DFT results

compound  symmetry  functional  volume of the unit cell (hexagonal axes) [Å³]  number of atoms in the cell
iridium platinum telluride (IrPtTe₆)  R3̄  r2SCAN meta-GGA  615.6  24